Calculated properties

| formula | symmetry | method | result |
|---|---|---|---|
| Rh3Pd2 | R-3m | r2SCAN+rVV10 | volume of the unit cell (hexagonal axes, Z = 3) 210.3 Å³; volume per atom 14.02 Å³ |
| orthorhombic In₅N₂As₃ | Imm2 | DFT-PBEsol | volume of the conventional unit cell (20 atoms) 443.4 Å³; volume per atom 22.17 Å³ |
| monoclinic Mg₂PbHg₉S₆Te₆ | Cm | PET-OMAD-S (machine-learned potential) | cell volume (48 atoms) 1446 Å³; volume per atom 30.13 Å³ |
| rhombohedral BeCd₃TeS₃ | R3m | HSE12 | cell volume (hexagonal axes, 24 atoms) 581.6 Å³ |